MgZnS2 (Pna2_1); derived from HSE06 and from an estimate of the branch point (r2SCAN); shifted CNL position E_CNL − EC -1.718 eV